{"compound": "monoclinic In2Sr3Zn4", "space_group": "No. 12", "method": "DFT (r2SCAN)", "elastic tensor component C44 [GPa]": 27.6, "elastic tensor component C55 [GPa]": 17.3, "elastic tensor component C66 [GPa]": 29.0, "elastic tensor component C15 [GPa]": -8.1, "elastic tensor component C25 [GPa]": 1.5, "elastic tensor component C35 [GPa]": -10.0}
{"compound": "monoclinic Cu2Ni4Si7", "space_group": "No. 12", "method": "DFT (r2SCAN)", "B0 [GPa]": 163}
{"compound": "tetragonal GaLa2Te", "space_group": "No. 123", "method": "r2SCAN+rVV10", "interband imaginary permittivity ε″ at 3 eV": 6.3, "interband imaginary permittivity ε″ at 5 eV": 7.8}
{"compound": "monoclinic AsGeSe", "space_group": "No. 12", "system": "hydrogen interstitial, at the chemical potential limit most favorable to the defect", "method": "r2SCAN+rVV10 with HSE06 band edges", "remark": "further charges may be stable", "defect formation enthalpy with the Fermi energy at midgap [eV]": 1.35}
{"compound": "monoclinic NSbSr2Zn", "space_group": "No. 11", "system": "(100) facet, terminated by N over 2 Sr, from the bulk band edges", "method": "hybrid DFT (HSE06)", "valence band maximum below the vacuum level [eV]": 2.37}
{"compound": "orthorhombic AlLaO4Sr", "space_group": "No. 19", "method": "an estimate of Ce³⁺'s light (r2SCAN+U ΔSCF and a learned potential's force constants)", "estimated Stokes shift for trivalent cerium [eV]": 0.34, "predicted full width at half maximum of each of the two Ce³⁺ emission sub-bands at 300 K [meV]": 231}
{"compound": "BaCuO2", "space_group": "Cmcm", "method": "DFT-PBEsol", "electronic DOS in a window of about ±0.2 eV centered on the Fermi energy [states/eV per atom]": 0.170}
{"compound": "Ti2V4Ga3N3", "space_group": "C2/c", "method": "DFT (r2SCAN)", "dNN(V–N) [Å]": 2.01, "dNN(Ti–N) [Å]": 2.05, "dNN(V–Ga) [Å]": 2.70}
{"compound": "rhombohedral Ba3FeO4", "space_group": "No. 167", "method": "r2SCAN+U", "B0 [GPa]": 76}
{"compound": "cubic AlF6KRb2", "space_group": "No. 225", "method": "hybrid DFT (HSE06)", "calculated direct gap Eg^dir [eV]": 8.91, "calculated SOC-corrected band gap [eV]": 8.90}
{"compound": "orthorhombic Ba3O4Pd", "space_group": "No. 71", "method": "r2SCAN+rVV10", "cell volume per atom [Å³ per atom]": 18.0}
{"compound": "cubic CaPtSi", "space_group": "No. 198", "method": "DFT (r2SCAN)", "real dielectric function ε1(633 nm)": 2.2, "Im(ε) at 633 nm": 25}
{"compound": "CsCdAuS2", "space_group": "Cmme", "system": "on the r2SCAN+rVV10 structure", "experimental value": "CsCdAuS2 (phase not stated): band gap 3.0 eV", "method": "QSGW", "calculated band-gap energy [eV]": 4.23}
{"compound": "triclinic Ca4N4Ti", "space_group": "No. 2", "system": "carbon replacing nitrogen, 2i, frac. coords. 0.12 0.17 0.57, growth conditions minimizing the defect's E_form", "method": "r2SCAN with HSE06 band edges", "defect formation enthalpy with the Fermi energy at midgap [eV]": 1.63}
{"compound": "trigonal CaCo2Ge2Zn", "space_group": "No. 164", "method": "DFT (r2SCAN)", "volume-normalized absorption cross section of a small nanosphere in water (400–700 nm) [μm²/μm³]": 21, "volume-normalized absorption cross section of a small nanosphere in water (700–1350 nm) [μm²/μm³]": 6.0}
{"compound": "tetragonal AgCuHgSe4Si", "space_group": "No. 82", "system": "CB electrons", "method": "r2SCAN + SOC", "remark": "The undoped crystal's own electrons and holes change the coefficient by 10 μV/K or more up to 10¹⁸ per cm³ at 600 K and up to 10¹⁹ at 900 K, and the second set's often at heavier doping and lower temperature too. Those values hang on the gap, and on giving electrons and holes the same relaxation time. r2SCAN usually makes a gap too narrow. HSE06 gives these bands a gap of 0.80 eV", "peak thermoelectric power factor per relaxation time at 300 K [×10¹⁰ W/(m K² s)]": 3.7, "peak thermoelectric power factor per relaxation time at 600 K [×10¹⁰ W/(m K² s)]": 13, "peak thermoelectric power factor per relaxation time at 900 K [×10¹⁰ W/(m K² s)]": 24}